We ran PBE0@PBE on Ge4HfSnO8 (space group P2/m) and found that its calculated direct gap E_g,dir is 3.192 eV.
When ScOI (space group P4/nmm) is calculated with optB86b-vdW, the total magnetic moment per atom is 0.00 Bohr magnetons per atom.
When SrCrO4 (space group I41/a) is calculated with hybrid DFT (HSE06), the calculated lowest direct bandgap is 3.93 eV.
When ordered Cd0.5Zn0.5Se (space group P-4m2) (-1% [001] uniaxial strain) is calculated with DFT (PBEsol), the elastic stiffness constant C33 is 75.56 GPa, the elastic stiffness constant C44 is 28.66 GPa, the strain energy is 0.306 meV/atom, the ν_VRH is 0.344, the longitudinal wave velocity of the polycrystalline aggregate is 3.939 km s⁻¹ and the aggregate shear-wave velocity V_S is 1.923 km s⁻¹.
When Ni2Ta6C3S6 (space group P-3m1) is calculated with r2SCAN+rVV10, the E_form is -0.94 eV atom⁻¹.
When TiAlN2 (space group I-42d) (at the lattice parameters of GaAlN2) is calculated with DFT (r2SCAN), the DOS within ~0.2 eV of E_F is 0.524 states/eV per atom.
We ran DFT (r2SCAN) on Al2NP (space group R-3m) and found that its wavenumber of the lowest-lying optical phonon at the Brillouin zone centre (negative if imaginary) is 197.2 cm^-1.
When KRh2Zn2B (space group P4/mmm) is calculated with DFT (r2SCAN), the total magnetic moment per atom is 0.00 Bohr magnetons per atom.
We ran DFT (r2SCAN) on La3Os (space group Pnma) and found that its crystallographic density D_x is 8.04 g/cm3, its cohesive energy is 5.14 eV atom⁻¹ and its Fermi-level density of states is 1.11 per eV per atom.
We ran DFT (r2SCAN) on NbRhBe (space group P-62m) and found that its crystallographic density D_x is 8.62 g/cm3, its cohesive energy is 5.72 eV atom⁻¹ and its Fermi-level density of states is 0.532 per eV per atom.
When ThCr2Si2-type LaPd2As2 is calculated with revPBE, the DOS within ~0.2 eV of E_F is 0.329 states/eV per atom.
We ran r2SCAN+U on LiCuCoF6 (space group Pc) and found that its degree of spin polarisation of a current flowing in the best direction is 0.0 %, its maximum altermagnetic spin splitting is 0.00 eV, its mean altermagnetic band splitting is 0.000 eV and its energy of the lowest non-altermagnetic order relative to the lowest altermagnetic order is -31.7 meV per magnetic atom.
When AlBN2 (space group P-4m2) (biaxially strained by +2% in the (110) plane, cell otherwise fixed) is calculated with DFT (PBE), the hole conductivity effective mass (directional harmonic mean) is 0.691 m0.
When Na3AlF6 (space group C2/m) is calculated with r2SCAN+rVV10, the crystallographic density D_x is 2.51 g/cm3 and the cohesive energy is 4.58 eV atom⁻¹. Measurements on Na3AlF6 (cryolite, P21/c) find a density of 3 g/cm³.
We ran r2SCAN+rVV10 on Sr(OH)F (space group Pnma) and found that its crystallographic density D_x is 4.43 g/cm3, its decomposition energy (negative if stable) is -2 meV/atom and its cohesive energy is 4.87 eV atom⁻¹.
We ran HSEsol on ordered Cd0.5Hg0.5Se0.5Te0.5(11-20) surface (space group P3m1) (slab thickness = 4.5 Å) and found that its surface electron affinity (EA) is 3.51 eV.